Computed values

r2SCAN with HSE06 band edges predicts that crystalline Ir3Ru on amorphous ZrO2 with 7 O/nm² between them (remark: a learned potential made the glass; doubtful) has a hole injection barrier of 2.097 eV. r2SCAN+rVV10 predicts that Tl2SrNpSe4 [P2/m, monoclinic] has an enthalpy of formation of -1.38 eV/atom.